Computed values

Crystal	Space group	System	Theory	Result
KNa₂P(100) surface	Pmmn, #59	9.8 Å film	HSE06	mean distance to the closest neighbouring atom 2.919 angstrom; z_max − z_min of the slab's atomic positions 7.428 angstrom; smallest interatomic separation 2.726 angstrom
La₂Ir₄AuSn₃	P4̄m2, #115	-	r²SCAN	partial DOS of La 5d states at E_F per eV and La atom 0.53; partial DOS of La 4f states at E_F per eV and La atom 0.099; partial DOS of Ir 5d states at E_F per eV and Ir atom 0.49; partial DOS of Au 5d states at E_F per eV and Au atom 0.15; partial DOS of Sn 5s states at E_F per eV and Sn atom 0.076; partial DOS of Sn 5p states at E_F per eV and Sn atom 0.34
Pt₃AgRh₄	P2/m, #10	-	PBEsol	formation enthalpy 0.04 eV/atom
BaCaGe	Pnma, #62	at 300 K	r²SCAN	third-order force as a percentage of the second-order force for classical thermal displacements 19; four-phonon percentage of the total scattering rate of heat-carrying phonons 7; percentage contribution of tunneling to thermal conductivity 8
BaPt₆Ga₄	P6̄m2, #187	-	r²SCAN	reflectivity for light of wavelength 450 nm 53 %; reflectivity for light of wavelength 550 nm 53 %; reflectivity for light of wavelength 633 nm 57 %; reflectivity for light of wavelength 650 nm 58 %
Zr₆GaTe	I4/mmm, #139	-	r²SCAN	modulus of elasticity in shear 39.4 GPa; modulus of elasticity 105 GPa; Poisson's ratio 0.33; D_calc 7.14 g/cc; B 104 GPa; universal anisotropy factor A_U 3.2
Rb₃LaAs₂O₆	P3̄m1, #164	-	r²SCAN	modulus of elasticity in shear 23.3 GPa; modulus of elasticity 58.5 GPa; Poisson's ratio 0.25; D_calc 4.44 g/cc; B 36.1 GPa; universal anisotropy factor A_U 1.5
Zr₄SnSe₁₀	C2/m, #12	sheet, 1 layer	HSE06+D3	cleavage energy 0.24 J m-2